herzenbergite (SnS), p-type conduction | r2SCAN + SOC (remark: The undoped crystal's own electrons and holes change the coefficient by 10 μV/K or more up to 10¹⁸ per cm³ at 600 K and up to 10¹⁹ at 900 K, and the second set's often at heavier doping and lower temperature too. Those values hang on the gap, and on giving electrons and holes the same relaxation time. r2SCAN usually makes a gap too narrow. HSE06 gives these bands a gap of 0.66 eV) | highest power factor over relaxation time (with a coefficient of at least 100 microvolt per K, 300 K) 5.5 ×10¹⁰ W/(m K² s)
Li5Br4Cl (space group P3m1) | r2SCAN shifted to the HSE06 gap | refractive index at long wavelengths 1.65 | electronic permittivity 2.71 | refractive index at 589 nm 1.67 | birefringence at long wavelengths 0.005 | birefringence at 589 nm 0.006 | Abbe number 42
V<sub>7</sub>Ir (space group I4/mmm), (314) facet | r²SCAN | work function 3.98 eV
pyrochlore Y<sub>2</sub>Ir<sub>2</sub>O<sub>7</sub>, (111) facet, 3 O termination above YIr<sub>3</sub> and, on the other side, 3 O termination above O | r²SCAN | mean surface energy 1.45 J/m² | mean tensile surface stress averaged over directions 2.1 N/m